Simulation summary

Q: What does r2SCAN+rVV10 give for MnRh$_2$Si [Fm-3m, no. 225]?
A: The volume of the conventional unit cell is 209.0 Å³ and the number of formula units Z is 4.

Q: What does r2SCAN meta-GGA give for Zn2TaNb3N8 [R-3m]?
A: The volume of the conventional unit cell (hexagonal axes) is 496.7 Å³, the number of atoms in the cell is 42 and the volume per atom is 11.83 Å³.